Computed values

Task: estimate the GGA-PBEsol result for normal spinel Al2MgO4.
Answer: B0 192 GPa
When Al2MgO4 (Fd-3m) is measured, the bulk modulus is 195 GPa (spinel, 298 K).

Task: estimate the r²SCAN result for Sc2NbCo5Si2 [P4/mbm].
Answer: nearest-neighbour Co–Si distance 2.25 angstrom, nearest-neighbour Nb–Co distance 2.58 angstrom and nearest-neighbour Sc–Si distance 2.67 angstrom

Task: estimate the r²SCAN result for La2Rh3Sb4Sc [P-4m2, No. 115].
Answer: La 5d projected DOS at the Fermi level (states/eV per La atom) 0.40, La 4f projected DOS at the Fermi level (states/eV per La atom) 0.095, Sc 3d projected DOS at the Fermi level (states/eV per Sc atom) 0.77, Rh 4d projected DOS at the Fermi level (states/eV per Rh atom) 0.48, Sb 5s projected DOS at the Fermi level (states/eV per Sb atom) 0.031 and Sb 5p projected DOS at the Fermi level (states/eV per Sb atom) 0.22

Task: estimate the r²SCAN+D3(BJ) result for S3SeVW [P3m1, No. 156] (at 6 GPa).
Answer: dilatation ΔV/V -8.884 %

Q: What does r²SCAN+rVV10 give for K2Pu2HfTe6 [C2/m]?
A: The net magnetic moment μ is 0.00 μ_B/atom.

Task: estimate the isotropic Eliashberg theory in r²SCAN result for InSnBi2 [P-4m2].
Answer: superconducting critical temperature Tc (isotropic Migdal–Eliashberg, r2SCAN) 0.1 K

Q: What does r²SCAN+U give for Cr3In2O8 [C2/m, No. 12]?
A: The zz component of the In electric-field-gradient tensor in its principal axis system is -5.38 ×10²¹ V/m², the In-site field-gradient asymmetry parameter is 0.33, the absolute value of the nuclear quadrupole coupling constant of indium is 100 MHz and the highest In NQR frequency is 16.6 MHz.

Q: What does r²SCAN give for Ca3In3Rh2 [P-62m, No. 189]?
A: The ρ × λ (worst axis) is 14.9 ×10⁻¹⁶ Ω m².

Q: What does r²SCAN+SOC give for free carriers (electrons) in BNa3O3 [P21/c, No. 14]?
A: The Seebeck coefficient at 300 K and a carrier concentration of 1e+18 cm⁻³ is -408 μV K⁻¹, the Seebeck coefficient at 300 K and a carrier concentration of 1e+19 cm⁻³ is -217 μV K⁻¹ and the Seebeck coefficient at 300 K and a carrier concentration of 1e+20 cm⁻³ is -70 μV K⁻¹.

Task: estimate the optB88-vdW result for C2Nb3Si2V [Pm, No. 6].
Answer: density of states N(E) averaged over approximately EF ± 0.2 eV 0.531 states/eV per atom

Q: What does r²SCAN+SOC give for CHf2In MAX phase (remark: The undoped crystal's own electrons and holes change the coefficient by 10 μV/K or more up to 10²¹ per cm³ at 300 K, up to 10²¹ at 600 K and up to 10²¹ at 900 K, and the second set's often at heavier doping and lower temperature too. Those values hang on the overlap, and on giving electrons and holes the same relaxation time. r2SCAN can close a real gap)?
A: The ratio of electrical conductivity to relaxation time at 300 K without doping is 340 ×10¹⁸ per Ω m s, the ratio of electrical conductivity to relaxation time at 600 K without doping is 340 ×10¹⁸ per Ω m s and the ratio of electrical conductivity to relaxation time at 900 K without doping is 350 ×10¹⁸ per Ω m s.

Q: What does GGA-PBEsol give for Pt2Y3Zn [P4/mmm, No. 123]?
A: The density of states N(E) averaged over approximately EF ± 0.2 eV is 0.600 states/eV per atom, the polycrystalline shear modulus in the Voigt-Reuss-Hill approximation is 41.26 GPa, the VRH Young's modulus is 108.5 GPa, the stiffness matrix element C11 is 156.3 GPa, the stiffness matrix element C12 is 84.63 GPa and the stiffness matrix element C13 is 67.07 GPa.

Task: estimate the r²SCAN result for EuNpO4 [C2/c].
Answer: formation energy from the elements -3.38 eV per atom

Q: What does HSE give for Sb on Ge's site next to Sb on Ge's site in diamond-cubic Ge [Fd-3m] (remark: shallow levels aren't counted)?
A: The q_max (most positive stable charge) is 2 e and the lowest stable net charge is 0 e.

Task: estimate the r²SCAN result for SrMg3Ga2 [C2/m].
Answer: electron occupation of the 4s subshell per gallium atom 1.6, occupied Ga 4s band center relative to the Fermi level -6.10 eV, electron occupation of the 4p subshell per gallium atom 3.5 and occupied Ga 4p band center relative to the Fermi level -1.75 eV

Q: What does r²SCAN give for the (110) surface of Bi2TiO5 [Cmc21] (ending in Bi over O)?
A: The Δz of surface Bi (positive away from the slab center) is 0.06 angstrom.